Crystal; Symmetry; Case; Functional; Remark; Highest phonon wavenumber at q = 0 (without LO–TO splitting) [cm-1]
orthorhombic TaRuIrAl; Pmmm; -; MACE-MPA-0 (machine-learned potential); without LO-TO splitting; 285
orthorhombic WRh; Pmma; +1.2% biaxial strain in the (010) plane; HSE06; without LO-TO splitting; 207
CaAg2S2; P-3m1; -; PET-OMAD-S+D3(BJ) (machine-learned potential); without LO-TO splitting; 273
L12 Ni3Co; Pm-3m; -; PBEsol; without LO-TO splitting; 290
trigonal RbLaHgBr₆; P312; at 1 GPa; HSEsol; without LO-TO splitting; 173
hexagonal PtNi₁₅; P6̄m2; -; PBEsol; without LO-TO splitting; 311
hexagonal CsV₃O₆(SeO₃)₂; P6₃; -; r²SCAN; without LO-TO splitting; 973
rhombohedral In₄BNP₄; R3m; -; MACE-MPA-0 (machine-learned potential); without LO-TO splitting; 569